Simulation summary

1. cubic SrTiO3 in Pm-3m: optB86b-vdW cell volume V 59.80 Å³, number of atoms in the cell 5, volume per atom 11.96 Å³
2. 2-MnP4 in P-1: DFT (r2SCAN) unit cell volume (10 atoms) 145.1 Å³
3. MgGe2O5 in Cmcm, no. 63: DFT (r2SCAN) cell volume 338.2 Å³, number of atoms in the cell 32
4. Ra2OI2 in Cm, no. 8: r²SCAN+rVV10 unit-cell volume 1134 Å³, number of formula units Z 6
5. SrTh2I6 in C2/m, no. 12: r²SCAN+rVV10 volume of the unit cell (Z = 2) 717.1 Å³
6. alpha-PbO2-type SnO2 in Pbcn, no. 60: r²SCAN+rVV10 unit cell volume 141.3 Å³, number of formula units Z 4
7. LiLaMg2 in Cmcm: DFT (r2SCAN) unit-cell volume 419.5 Å³, number of atoms in the cell 16
8. Sr2Zn17 in R-3m, no. 166: DFT (r2SCAN) cell volume V (hexagonal axes, Z = 3) 941.6 Å³
9. CdCl2 in R-3m, no. 166: MACE-MPA-0 (a learned potential that was trained on PBE), at its own relaxed structure and not DFT's unit cell volume (hexagonal axes) 267.8 Å³, number of atoms in the cell 9, volume per atom 29.76 Å³
10. Nb2CrSe4 in C2/m, no. 12: GFN1-xTB (tight binding) cell volume V 239.3 Å³, number of formula units Z 2
11. CaClAt in P4/nmm, no. 129: rev-vdW-DF2 cell volume 180.5 Å³, number of formula units Z 2, volume per atom 30.08 Å³
12. Ta6V2Pd in Immm: PET-OMat-S (machine-learned potential) unit cell volume 304.3 Å³, number of formula units Z 2